Computed values

| formula | symmetry | theory | magnetic moment [μB per formula unit] |
|---|---|---|---|
| LiCu3Ge2O6 | No. 12 | DFT-r2SCAN | 0.00 |